Computed values

At the r²SCAN+rVV10 level, Rb3AuAt2 (Immm, No. 71) shows an electric field gradient V_zz at At of 3.65 ×10²¹ V/m² and an EFG asymmetry (At) of 0.19.
According to r²SCAN with spin–orbit coupling, AuInO2 (R-3m, No. 166) (remark: The undoped crystal's own electrons and holes change the coefficient by 10 μV/K or more up to 10¹⁸ per cm³ at 300 K, up to 10²⁰ at 600 K and up to 10²⁰ at 900 K, and the second set's often at heavier doping and lower temperature too. Those values hang on the gap, and on giving electrons and holes the same relaxation time. r2SCAN usually makes a gap too narrow. HSE06 gives these bands a gap of 0.95 eV) has an electrical conductivity per relaxation time σ/τ of the undoped material at 300 K of 0.072 ×10¹⁸ per Ω m s, an electrical conductivity per relaxation time σ/τ of the undoped material at 600 K of 1.3 ×10¹⁸ per Ω m s and an electrical conductivity per relaxation time σ/τ of the undoped material at 900 K of 4.2 ×10¹⁸ per Ω m s.
At the r²SCAN+rVV10 and r²SCAN level, BaSeS2 (P-421m, No. 113) shows a position of the strongest Raman peak of 363 1/cm, a Raman peak area percent (strongest line) of 40, a Raman efficiency (strongest line) of 4100 ×10⁻⁹ per cm per sr, a sum of the scattering efficiencies of all Raman lines of 10000 ×10⁻⁹ per cm per sr and an average ion-clamped dielectric constant of 6.30.
At the DFT-r2SCAN level, the YbAu (001) surface (Pnma, No. 62) (top layer YbAu, then YbAu) shows a work function of 3.05 eV.
At the r²SCAN shifted to the HSE06 gap level, CoGa2S4 (I-42m) shows an ordinary refractive index at 589 nm of 2.39 and a refractive index n_c at 589 nm of 2.50.
At the r²SCAN+rVV10 level, RbTlTcCl6 (P-31c) shows an abs(C_Q) for Cl of 30.4 MHz and a highest Cl NQR frequency of 15.2 MHz.
At the r²SCAN+rVV10 level, La3SnO6 (R-3, No. 148) shows a net magnetization of 0.00 μ_B/atom.
According to DFT-PBEsol, ScPo (P63/mmc, No. 194) has a formation energy per atom of -0.86 eV atom⁻¹.
At the DD-RSH-CAM level, Li_Mg in beta-Mg2P2O7 (remark: further charges may be stable) shows a trap level E_t − E_v (0/1-) of 2.75 eV and a trap depth E_c − E_t (0/1-) of 7.36 eV.
At the r²SCAN+rVV10 level, Tl2MnGaSe4 (I-4, No. 82) shows an abs(C_Q) for Ga of 15.4 MHz, a highest Ga NQR frequency of 7.72 MHz, an electric field gradient V_zz at Se of 15.7 ×10²¹ V/m² and an EFG asymmetry (Se) of 0.67.
At the v2-sregTM level, the (100) surface of ThCr2Si2-type HoFe2Si2 (I4/mmm) (3.9 Å film) shows a work function of 4.23 eV.
At the DFT-PBEsol level, Ag3Al2GaSe6 (P31m, No. 157) shows a formation energy per atom of -0.45 eV atom⁻¹.